Compound & Space group & System & Functional & Remark & Result \\
\hline
orthorhombic Bi$_{2}$SiO$_{5}$ & Cmc2$_{1}$ & uniaxial [100] strain of -3% & r2SCAN & - & lowest optical phonon at the zone centre (negative if imaginary) 59.00 cm⁻¹; mean electronic relative permittivity 4.611; long-wavelength refractive index (mean over directions) 2.147 \\
Zr2Pd & I4/mcm & (001) surface & r2SCAN+rVV10 & - & surface energy 2.03 J/m2 \\
Fe6Ga3Al2V & Immm & - & PBEsol & - & density 7.859 g/cm³; mean distance to the nearest neighbour 2.445 Å; lattice constant a 4.020 Å; lattice constant b 5.668 Å; lattice constant c 12.04 Å; mean distance from Al to its 8 nearest neighbours 2.461 Å \\
Sr6Mg7H26 & C2/m & (010) surface, ending in half a plane of Mg2H16 over Sr6Mg5H10 & r2SCAN & - & surface energy 0.64 J/m2 \\
bilayer Nb$_{2}$CuSe$_{4}$ & - & - & r2SCAN+rVV10 & this method failed a lab check: work of separation & work of separation 0.401 J/m² \\
Rb$_{2}$PbHgI$_{6}$ (rubidium lead mercury iodide) & P1 & - & r2SCAN+rVV10 & - & energy above hull 54 meV/atom; cohesive energy 2.40 eV/atom; density 4.88 g/cm³; formation energy with spin-orbit coupling -0.946 eV/atom \\
NiPS4 & P-1 & - & r2SCAN+rVV10 & - & hole mass (at 14° from [101]) 2.4 m_e; hole mass (at 18° from b) 3.7 m_e; hole mass (at 19° from [11−1]) 6.4 m_e \\
K$_{3}$MoF$_{6}$ (potassium molybdenum fluoride) & Fm-3m & - & r2SCAN+U & - & mean spins with what they induce (Mo) 3 μB \\
La$_{2}$Pd$_{3}$ZnGe$_{4}$ (lanthanum palladium zinc germanide) & P-4m2 & - & r2SCAN & - & plasma frequency 4.56 eV; rms Fermi velocity 6.50 ×10⁵ m/s; resistivity times mean free path 16.1 ×10⁻¹⁶ Ω m²; lowest plasma frequency 3.21 eV; highest plasma frequency 5.10 eV; resistivity times mean free path along best axis 13.1 ×10⁻¹⁶ Ω m² \\
CaSnRuO6 & P-31c & at 600 K & r2SCAN & - & frequency below which heat is carried in 100 nm grains (50%) 61 cm-1; frequency below which heat is carried in 100 nm grains (90%) 182 cm-1 \\
Al$_{2}$Sr$_{3}$As$_{3}$P & C2 & uniaxial [100] strain of +2.4% & PET-OMat-S (machine-learned potential) & - & lowest optical phonon at the zone centre (negative if imaginary) 55.37 cm⁻¹ \\
Na$_{3}$HfV$_{2}$Se$_{6}$ (sodium hafnium vanadium selenide) & C2/m & - & r2SCAN & - & energy above hull 0.0 meV/atom; cohesive energy 4.18 eV/atom; density 5.26 g/cm³; formation energy with spin-orbit coupling -1.337 eV/atom \\
La2Zn5Ga3 & P-4m2 & - & PBEsol & - & formation energy -0.46 eV/atom \\
VTeI & I-4m2 & - & r2SCAN & - & bulk modulus 29 GPa \\
La$_{4}$BaSi$_{3}$O$_{13}$ & P6$_{3}$ & temperature: 300 & Boltzmann equation in PET-MAD, on a structure that the potential relaxed and DFT didn't & - & share of the lattice thermal conductivity that is tunnelling between modes at 300 K by the Boltzmann equation in a learned potential 36.61 %; share of the heat-carrying phonons' scattering that is by four-phonon collisions at 300 K by the Boltzmann equation in a learned potential 10.1 %; free path beyond which half of the heat is carried at 300 K by the Boltzmann equation in a learned potential 12.0 nm; lattice thermal conductivity along a at 300 K by the Boltzmann equation in a learned potential 1.20 W/(m K); lattice thermal conductivity along b at 300 K by the Boltzmann equation in a learned potential 1.20 W/(m K); lattice thermal conductivity along c at 300 K by the Boltzmann equation in a learned potential 1.55 W/(m K) \\
amorphous Al$_{0.5}$La$_{0.3}$Y$_{0.13}$Ti$_{0.07}$O$_{1.54}$ & - & - & r2SCAN & a learned potential made the glass & static dielectric constant 15.924 \\
HgCd$_{3}$Te$_{4}$ (mercury cadmium telluride) & P-43m & In at the Cd position (In$_{\mathrm{Cd}}$) & r2SCAN+rVV10 with HSE06 band edges & - & transition level below conduction band (+1/0) 0.01 eV \\
La$_{2}$MgZrO$_{6}$ (lanthanum magnesium zirconium oxide) & P2$_{1}$/c & at T = 600 K & r2SCAN & - & lattice thermal conductivity (a) 2.2 W/(m K); lattice thermal conductivity (b) 1.9 W/(m K); lattice thermal conductivity (c) 2.2 W/(m K) \\
Ca$_{2}$PdPt$_{3}$Si$_{4}$ (calcium palladium platinum silicide) & P-4m2 & - & r2SCAN & - & field gradient Vzz (Ca) 1.18 ×10²¹ V/m²; field gradient's asymmetry (Ca) 0.24; quadrupole coupling size (Ca) 1.17 MHz; highest NQR line (Ca) 0.248 MHz; field gradient Vzz (Pd) 5.80 ×10²¹ V/m²; field gradient's asymmetry (Pd) 0.00 \\
AlVO$_{4}$ (aluminum vanadium oxide) & Cmcm & - & r2SCAN & - & mean phonon frequency (Al) 384 cm-1; mean phonon frequency (V) 427 cm-1; mean phonon frequency (O) 489 cm-1 \\
A15 Ta$_{3}$Sb & - & (221) slab & PBEsol & - & surface energy 2.27 J/m2 \\
KCdPO4 & Cmcm & - & r2SCAN & - & electron density of states mass 0.42 m_e; effective density of conduction states at 300 K 6.9e+18 per cm³; distance to the next conduction band 2.86 eV; hole mass 2.2 m_e; hole density of states mass 6.7 m_e; effective density of valence states at 300 K 4.4e+20 per cm³ \\
Ge$_{3}$O$_{4}$ & P4$_{2}$/mbc & Cl at the O position (Cl$_{\mathrm{O}}$), on the 8g position, fractional coordinates 0.33, 0.83, 0.25 & r2SCAN with HSE06 band edges & - & transition level above valence band (+1/0) 2.21 eV; transition level below conduction band (+1/0) 0.96 eV; transition level above valence band (0/-1) 2.49 eV; transition level below conduction band (0/-1) 0.69 eV \\
KMnO4 & Pnma & (210) surface, ending in O over O and KMnO2 & r2SCAN & - & surface energy 0.15 J/m2 \\